1. lanthanum palladium gold germanide (La$_{2}$PdAuGe$_{2}$) [#187]: r2SCAN states at the Fermi level per eV per atom of its element (La 5d) 0.31, states at the Fermi level per eV per atom of its element (La 4f) 0.057, states at the Fermi level per eV per atom of its element (Pd 4d) 0.20, states at the Fermi level per eV per atom of its element (Au 5d) 0.080, states at the Fermi level per eV per atom of its element (Ge 4s) 0.011, states at the Fermi level per eV per atom of its element (Ge 4p) 0.44
2. K3ErV2O8 [P-3m1]: r2SCAN shifted to the HSE06 gap refractive index at long wavelengths 1.83, electronic permittivity 3.33, refractive index at 589 nm 1.86, birefringence at long wavelengths 0.072, birefringence at 589 nm 0.076, Abbe number 29
3. SmCoSb2 [P4/nmm]: r2SCAN shear modulus 42.7 GPa, Young's modulus 108 GPa, Poisson ratio 0.26, density 8.16 g/cm³, hydrostatic bulk modulus 75.5 GPa, universal anisotropy index 0.06
4. Ba2SrMg [Cmmm]: SG4 density of states within about 0.4 eV of the Fermi level 1.285 states/eV per atom
5. rubidium chromium selenide (RbCrSe$_{2}$) [#166], spin spiral with a rotation angle of 90°: PBEsol largest spin moment on one atom 2.874 μB, energy relative to the parallel start 60.65 meV per Cr atom
6. Si$_{0.93}$Mg$_{0.07}$O$_{0.965}$N$_{0.643}$ glass: r2SCAN (remark: a learned potential made the glass) static dielectric constant 5.933
7. 58.5Ta$_{2}$O$_{5}$-37.4ZrO$_{2}$-4.1Nb$_{2}$O$_{5}$ glass (mol%): r2SCAN+rVV10 (remark: a learned potential made the glass) Cahill-Pohl minimum thermal conductivity at 300 K 0.77 W/(m K), Cahill-Pohl minimum thermal conductivity at high temperature 0.83 W/(m K), longitudinal speed of sound 4.07 km/s, transverse speed of sound 2.26 km/s
8. cubic AgCl(110) with a cubic TbNiSb(110) overlayer, lattice match 2: r2SCAN+rVV10 with HSE06 band edges (remark: 4f levels left out) valence offset (film less substrate) 1.05 eV, conduction offset (film less substrate) -0.865 eV
9. SrAg$_{3}$Au intermetallic [#63]: r2SCAN states at Fermi level with spin-orbit coupling 0.39 per eV per atom
10. ordered NbGe$_{0.5}$Sn$_{0.5}$ [#166], in the Pb$_{2}$GeSn lattice: PET-OMat-S (machine-learned potential) (remark: without LO-TO splitting) top optical phonon 273 cm⁻¹
11. 74.3Al$_{2}$O$_{3}$-9.5B$_{2}$O$_{3}$-6.7Li$_{2}$O-9.5SiO$_{2}$ glass (mol%): r2SCAN+rVV10 (remark: a learned potential made the glass) density 2.919 g/cm³, Young's modulus 131.674 GPa, mean coordination of the cations 4.368, mean bond length 1.781 Å, formation energy -3.093 eV/atom
12. hafnium tantalum niobium nitride (HfTaNb$_{4}$N$_{6}$) [#187]: HSE06 energy of formation -1.31 eV per atom